DFT results

Within r2SCAN with HSE06 band edges, interstitial K in K2Ag4S3 (C2/m) is found to have a (+/0) charge transition level above the VBM of 0.86 eV and a donor ionization energy (+/0) of 0.02 eV. Within DD-RSH-CAM, the point defect V(Ag) in La₂AgP₂O (C2/m, monoclinic) is found to have an acceptor ionization energy (0/-) of 0.01 eV and a (0/-) charge transition level below the CBM of 0.50 eV. Within r2SCAN with HSE06 band edges, the point defect Ga(Li) in ferroelectric lithium niobate (R3c, rhombohedral) (remark: further charges may be stable) is found to have a (2+/+) charge transition level above the VBM of 4.43 eV and a (2+/+) charge transition level below the CBM of 0.60 eV. Ga(Al)–Zn(Al) in aluminum nitride was studied in HSE06 hybrid DFT, where its (+/0) charge transition level above the VBM equals 0.15 eV, its donor ionization energy (+/0) equals 5.45 eV, its acceptor ionization energy (0/-) equals 0.92 eV and its (0/-) charge transition level below the CBM equals 4.68 eV. Within r2SCAN+rVV10 with HSE06 band edges, F on S's site in 1T-PtS2 (P-3m1) is found to have a (+/0) charge transition level above the VBM of 0.46 eV, a donor ionization energy (+/0) of 0.76 eV, an acceptor ionization energy (0/-) of 0.86 eV and a (0/-) charge transition level below the CBM of 0.37 eV. Within r2SCAN with HSE06 band edges, Nb on Si's site in Mg2Si2AsP3 (C2) is found to have a (+/0) charge transition level above the VBM of 0.96 eV, a donor ionization energy (+/0) of 0.97 eV, an acceptor ionization energy (0/-) of 1.88 eV and a (0/-) charge transition level below the CBM of 0.05 eV. Within r2SCAN with HSE06 band edges, the point defect Li(Zn) in pirquitasite (silver zinc tin sulfide) (I4̄, tetragonal) is found to have an acceptor ionization energy (0/-) of 0.08 eV and a (0/-) charge transition level below the CBM of 1.55 eV. Within HSE06 hybrid DFT, the point defect Fᵢ in SbOF₃ (P1̄, triclinic) (remark: further charges may be stable) is found to have a (+/-) charge transition level above the VBM of 1.96 eV and a (+/-) charge transition level below the CBM of 2.94 eV. Within HSE06 hybrid DFT, interstitial O in LaY7O12 (C2/c) is found to have a (+/0) charge transition level above the VBM of 0.49 eV, a donor ionization energy (+/0) of 5.08 eV, a (0/2-) charge transition level above the VBM of 1.96 eV and a (0/2-) charge transition level below the CBM of 3.61 eV. The point defect Cl(O) in ordered Cd₀.₂Zn₀.₈O (I4̄m2, tetragonal) (4f site at (0, 0.5, 0.06)) was studied in HSE06 hybrid DFT, where its (+/0) charge transition level above the VBM equals 1.86 eV and its donor ionization energy (+/0) equals 0.02 eV. Cl(O)–V(O) in alpha-alumina (R3̄c, rhombohedral) was studied in HSE06 hybrid DFT (remark: the host may rearrange around Cl_O–v_O(-1)), where its acceptor ionization energy (0/-) equals 7.07 eV and its (0/-) charge transition level below the CBM equals 1.04 eV. The point defect Se(Bi) in Bi₂Se₂S (Pnma, orthorhombic) (4c site (0.34, 0.25, 0.96)) was studied in r2SCAN+rVV10 with HSE06 band edges, where its (+/-) charge transition level above the VBM equals 0.90 eV and its (+/-) charge transition level below the CBM equals 0.63 eV. Al on Mg's site in MgCd2S3 (Imm2) was studied in HSE06 hybrid DFT, where its (+/0) charge transition level above the VBM equals 2.73 eV and its donor ionization energy (+/0) equals 0.05 eV. Within r2SCAN with HSE06 band edges, the point defect As(Te) in Ba₃Te₂O₉ (P6₃/mmc, hexagonal) (remark: further charges may be stable) is found to have an acceptor ionization energy (0/-) of 1.55 eV and a (0/-) charge transition level below the CBM of 2.95 eV. Se vacancy in BaLaAuTeSe2 (Cmcm) was studied in HSE06 hybrid DFT (remark: further charges may be stable), where its (2+/0) charge transition level above the VBM equals 0.43 eV and its (2+/0) charge transition level below the CBM equals 1.33 eV. Within r2SCAN+rVV10 with HSE06 band edges, the point defect Mgᵢ in ordered MgTe₀.₇₅S₀.₂₅ (Pmn2₁, orthorhombic) (remark: further charges may be stable) is found to have a (2+/+) charge transition level above the VBM of 2.20 eV, a (2+/+) charge transition level below the CBM of 1.14 eV, a (+/0) charge transition level above the VBM of 2.83 eV and a donor ionization energy (+/0) of 0.51 eV. The point defect Al(Ti) in SrTiSiO₅ (C2/c, monoclinic) was studied in HSE06 hybrid DFT (remark: further charges may be stable), where its (+/-) charge transition level above the VBM equals 1.20 eV and its (+/-) charge transition level below the CBM equals 3.32 eV. Within r2SCAN with HSE06 band edges, interstitial O in NaCaSiO3(OH) (P21) (remark: further charges may be stable) is found to have a (+/0) charge transition level above the VBM of 1.21 eV, a donor ionization energy (+/0) of 5.08 eV, a (0/2-) charge transition level above the VBM of 2.99 eV and a (0/2-) charge transition level below the CBM of 3.31 eV. Within r2SCAN with HSE06 band edges, the point defect Co(Ta) in M-terbium tantalate (remark: 4f levels left out) is found to have a (-/2-) charge transition level above the VBM of 2.45 eV, a (-/2-) charge transition level below the CBM of 3.26 eV, a (2-/3-) charge transition level above the VBM of 3.60 eV and a (2-/3-) charge transition level below the CBM of 2.11 eV. Within r2SCAN with HSE06 band edges, Mn substituting for Y in YAl₇N₈ (Cm) (remark: Its formation energy is below zero at every Fermi level, so either the crystal takes up this defect in bulk, or a competing phase that would limit it isn't listed) is found to have a (2+/+) charge transition level above the VBM of 1.27 eV and a (2+/+) charge transition level below the CBM of 3.26 eV. The point defect Cdᵢ in tricadmium silicate (P4/nmm, tetragonal) was studied in r2SCAN with HSE06 band edges (remark: further charges may be stable), where its (2+/+) charge transition level above the VBM equals 2.45 eV, its (2+/+) charge transition level below the CBM equals 0.07 eV, its (+/0) charge transition level above the VBM equals 2.50 eV and its donor ionization energy (+/0) equals 0.02 eV. Cl on O's site in Zn2WO4 (C2/c) (site 8f at 0.15 0.29 0.68) was studied in r2SCAN with HSE06 band edges (remark: further charges may be stable), where its (+/0) charge transition level above the VBM equals 0.74 eV, its donor ionization energy (+/0) equals 1.13 eV, its acceptor ionization energy (0/-) equals 0.90 eV and its (0/-) charge transition level below the CBM equals 0.97 eV. The point defect Cuᵢ in SrCu₂O₄ (I4₁/a, tetragonal) was studied in HSE06 hybrid DFT, where its (2+/+) charge transition level above the VBM equals 1.42 eV, its (2+/+) charge transition level below the CBM equals 0.90 eV, its (+/0) charge transition level above the VBM equals 1.45 eV, its donor ionization energy (+/0) equals 0.86 eV, its acceptor ionization energy (0/-) equals 1.67 eV and its (0/-) charge transition level below the CBM equals 0.64 eV. The point defect Mg(Er) in spinel Er₂MgSe₄ was studied in r2SCAN+rVV10 with HSE06 band edges (remark: further charges may be stable; 4f levels left out), where its acceptor ionization energy (0/-) equals 0.37 eV and its (0/-) charge transition level below the CBM equals 1.82 eV.